{"formula": "B1 C1 Co5 Ga1", "sg": "Imm2", "xc": "PBEsol+DMFT", "electronic heat capacity coefficient γ [mJ/(mol K²)]": 36.856}
{"formula": "Ba2 Ge1 S10 Sb4", "sg": "P4_2/mbc", "xc": "r2SCAN+rVV10", "isochoric heat capacity (50 K) [J/(mol K)]": 144, "isochoric heat capacity (100 K) [J/(mol K)]": 264, "isochoric heat capacity (200 K) [J/(mol K)]": 362, "isochoric heat capacity (298 K) [J/(mol K)]": 393, "isochoric heat capacity (600 K) [J/(mol K)]": 416, "isochoric heat capacity (1000 K) [J/(mol K)]": 422}